MnTl2GeCl6 (space group R-3, rhombohedral) by r²SCAN+U+rVV10 => energy above the hull (EAH) 41 meV/atom, density ρ 4.78 g/cm3, formation energy with SOC -1.177 eV atom⁻¹
HfKPS5 (space group C2/m, monoclinic) by r²SCAN+rVV10 => energy above the hull (EAH) 0.0 meV/atom, cohesive energy 4.50 eV atom⁻¹, density ρ 3.31 g/cm3, formation energy with SOC -1.186 eV atom⁻¹
K3TeF7 (space group Cm, monoclinic) by DFT-r2SCAN => energy above the hull (EAH) 31 meV/atom, cohesive energy 3.68 eV atom⁻¹, density ρ 3.05 g/cm3, formation energy with SOC -2.673 eV atom⁻¹
RuSc3Na3O8 (space group R-3m, rhombohedral) by DFT-r2SCAN => energy above the hull (EAH) 22 meV/atom, cohesive energy 5.66 eV atom⁻¹, density ρ 3.92 g/cm3
Rb2NaPuBr5 (space group Cmc21) by r²SCAN+U => energy above the hull (EAH) 8 meV/atom, density ρ 4.31 g/cm3
Lu2BaF8 (space group C2/m, monoclinic) by DFT-r2SCAN => energy above the hull (EAH) 0.0 meV/atom, cohesive energy 5.99 eV atom⁻¹, density ρ 7.15 g/cm3
Rb4PuF10 (space group C2/m) by r²SCAN+U => energy above the hull (EAH) 21 meV/atom, density ρ 4.36 g/cm3
Ac2BiIrO8 (space group P-1) by DFT-r2SCAN => energy above the hull (EAH) 8 meV/atom, cohesive energy 5.39 eV atom⁻¹, density ρ 8.33 g/cm3, formation energy with SOC -2.095 eV atom⁻¹